Simulation summary

- InCoSc3 (P6_3/mmc, #194): PBEsol+DMFT electronic heat capacity coefficient 13.800 mJ/(mol K²)